Crystal, Symmetry, Method, Spin magnetisation [T]
Ca2 Ni7, R-3m, r2SCAN + spin-orbit coupling, 0.28
F6 In1 Sn1 V1, P1, r2SCAN + spin-orbit coupling, 0.17
Nb1 Ti6 Zn1, P4/mmm, r2SCAN + spin-orbit coupling, 0.31
Ni3 Rh1 V1, Cm, r2SCAN + spin-orbit coupling, 0.33
Ti6Co5, Cmmm, r2SCAN + spin-orbit coupling, 0.19
Cu1 Ni2 Pt1, I-4m2, r2SCAN + spin-orbit coupling, 0.44
Co3 Hf1 Sc2, P4/mmm, r2SCAN + spin-orbit coupling, 0.16
Ge1 Ni2 Pt6, C2/m, r2SCAN + spin-orbit coupling, 0.24
Fe2 Ga1 Ni5, Fmmm, r2SCAN + spin-orbit coupling, 1.10
Co2 Cu1 Pt3, P4/mmm, r2SCAN + spin-orbit coupling, 0.76
Co7 Ga1, Fm-3m, r2SCAN + spin-orbit coupling, 1.54
Co4 Fe1 Ti5, P4/mmm, r2SCAN + spin-orbit coupling, 0.32
Rh2Sn, Pnma, r2SCAN + spin-orbit coupling, 0.08
Pd5 Zn1, Cmmm, r2SCAN + spin-orbit coupling, 0.06
Mn1 Pt6 Y1, P4/mmm, r2SCAN + spin-orbit coupling, 0.43
Co8 Mo1 Zr3, R3m, r2SCAN + spin-orbit coupling, 0.82
Ag3 Au12 Cr1, P4/mmm, r2SCAN + spin-orbit coupling, 0.18
Cr1 Ni14 Pt1, P4/mmm, r2SCAN + spin-orbit coupling, 0.90
Fe4 Nb1 Sn1, F-43m, r2SCAN + spin-orbit coupling, 1.23
Cu2 Ni5 Rh2, C2/m, r2SCAN + spin-orbit coupling, 0.63
B2 Fe6 Mn1, Immm, r2SCAN + spin-orbit coupling, 2.21
Ga5 Mn1 Rh6, Cmmm, r2SCAN + spin-orbit coupling, 0.34
Al2 Co1 Ni1, P4/mmm, r2SCAN + spin-orbit coupling, 0.26
Co4 Fe4 Ni5, I4/m, r2SCAN + spin-orbit coupling, 1.83